Formula; Theory; Remark; Barrier height ΦBn [eV]; Barrier height ΦBp [eV]
film of rhombohedral Bi(0001) on orthorhombic Cu₂HgSiS₄(110); r2SCAN+rVV10 with HSE06 band edges; this method failed a lab check: a barrier's change between two metals on one substrate; 0.940; 0.700